{"compound": "CdZnSeTe", "space_group": "P3m1", "method": "rSCAN", "unit cell volume [Å³]": 115.2, "number of formula units Z": 1}
{"compound": "Hf9Si8N16", "space_group": "P-31m", "method": "r²SCAN", "unit cell volume (Z = 2) [Å³]": 824.3, "volume per atom [Å³]": 12.49}